monoclinic OsSe₂Br₁₂ in C2/m, Mössbauer signal from 189Os nuclei by r2SCAN+rVV10 → Os Mössbauer isomer shift with respect to the ¹⁸⁹Ir source 0.93 mm/s
Na2SrOsCl8 in P2/m, 189Os Mössbauer spectrum by r2SCAN+rVV10 → Os Mössbauer isomer shift with respect to the ¹⁸⁹Ir source 1.08 mm/s